Calculated properties

Formula & Symmetry & Functional & Result \\
\hline
D03 V3Al & - & DFT (r2SCAN) & dE_g/dP -8.1 meV/GPa; computed volumetric deformation potential of the energy gap 1.20 eV; computed direct-gap volume deformation potential a_V 1.20 eV; slope of ln(magnetic moment) vs. ln(volume) 1.22; inverse volume compressibility 148 GPa \\
LiMgAsO4 & Pnma & DFT (r2SCAN) & dE_g/dP 30.6 meV/GPa; computed volumetric deformation potential of the energy gap -2.69 eV; computed direct-gap volume deformation potential a_V -2.69 eV; inverse volume compressibility 87.8 GPa \\